{"compound": "K7As3", "space_group": "R3m", "method": "HSE06 hybrid DFT", "total spin moment [μB/formula unit]": 0.00}
{"compound": "Fe3IrSi4", "space_group": "R3", "method": "PBEsol+SOC", "remark": "other calculations of this phase find no net moment", "total spin moment [μB/formula unit]": 1.16}
{"compound": "Ni3SnSi2", "space_group": "Cmc21", "method": "r2SCAN meta-GGA", "total spin moment [μB/formula unit]": 0.00}
{"compound": "TaOsAgO6", "space_group": "P312", "method": "DFT-LDA", "remark": "another spin order may be lower", "total spin moment [μB/formula unit]": 1.10}